Calculated properties

compound  space group  functional  minimum vertical QP gap in eigenvalue-only self-consistent GW with fixed W (evGW0) [eV]
Ba$_{2}$ZnSe$_{3}$  Pnma, #62  evGW0 from r²SCAN  3.36